Ca3Dy2UN6 [C2/m, monoclinic] by r²SCAN shifted to the HSE06 gap (remark: 4f levels left out) → direct optical absorption onset E_onset at 1 μm⁻¹ 2.78 eV, calculated onset–gap separation (E_onset − E_gap) 0.08 eV, direct optical absorption onset E_onset at 10 μm⁻¹ 3.00 eV, absorption coefficient at 589 nm from direct transitions 0.00 per μm, ideal PCE at 0.5 μm absorber thickness (direct transitions only) 7.3 %
C4H14ClErO9 [C2/c, monoclinic] by r²SCAN+rVV10 shifted to the HSE06 gap (remark: 4f levels left out) → direct optical absorption onset E_onset at 1 μm⁻¹ 7.12 eV, calculated onset–gap separation (E_onset − E_gap) 0.17 eV, direct optical absorption onset E_onset at 10 μm⁻¹ 7.41 eV, absorption coefficient at 589 nm from direct transitions 0.00 per μm, ideal PCE at 0.5 μm absorber thickness (direct transitions only) 0.0 %
CaMn5Br12 [C2/m] by r²SCAN+U+rVV10 shifted to the HSE06 gap → direct optical absorption onset E_onset at 1 μm⁻¹ 4.80 eV, calculated onset–gap separation (E_onset − E_gap) 0.57 eV, direct optical absorption onset E_onset at 10 μm⁻¹ 5.58 eV, absorption coefficient at 589 nm from direct transitions 0.00 per μm, ideal PCE at 0.5 μm absorber thickness (direct transitions only) 0.0 %
CsDyVBr6 [P312, trigonal] by r²SCAN+U+rVV10 shifted to the HSE06 gap (remark: 4f levels left out) → direct optical absorption onset E_onset at 1 μm⁻¹ 4.25 eV, calculated onset–gap separation (E_onset − E_gap) 0.16 eV, direct optical absorption onset E_onset at 10 μm⁻¹ 5.95 eV, absorption coefficient at 589 nm from direct transitions 0.00 per μm, ideal PCE at 0.5 μm absorber thickness (direct transitions only) 0.0 %
C8H2Cl2N2O2 [Pnma, orthorhombic] by r²SCAN+rVV10 shifted to the HSE06 gap → direct optical absorption onset E_onset at 1 μm⁻¹ 2.94 eV, calculated onset–gap separation (E_onset − E_gap) 0.10 eV, direct optical absorption onset E_onset at 10 μm⁻¹ 3.10 eV, absorption coefficient at 589 nm from direct transitions 0.00 per μm, ideal PCE at 0.5 μm absorber thickness (direct transitions only) 5.4 %